{"compound": "Au2InGe", "space_group": "R-3m", "method": "r2SCAN", "density of states at the Fermi energy [per eV per atom]": 0.40}
{"compound": "cuprostibite (dicopper antimonide)", "method": "r2SCAN", "density of states at the Fermi energy [per eV per atom]": 0.27}
{"compound": "LaGa₅", "space_group": "I4/mmm, tetragonal", "method": "r2SCAN", "density of states at the Fermi energy [per eV per atom]": 0.24}
{"compound": "VNiGe", "space_group": "P2₁/m, monoclinic", "method": "r2SCAN", "density of states at the Fermi energy [per eV per atom]": 0.59}
{"compound": "MgCuIn₂", "space_group": "Cmcm, orthorhombic", "method": "r2SCAN", "density of states at the Fermi energy [per eV per atom]": 0.24}
{"compound": "Ti3Ge", "space_group": "Pmmn", "method": "r2SCAN", "density of states at the Fermi energy [per eV per atom]": 0.62}
{"compound": "YTi₂Al₂₀", "space_group": "Fd3̄m, cubic", "method": "r2SCAN", "density of states at the Fermi energy [per eV per atom]": 0.29}
{"compound": "CaY₃Ag₄", "space_group": "P4/mmm, tetragonal", "method": "r2SCAN", "density of states at the Fermi energy [per eV per atom]": 0.64}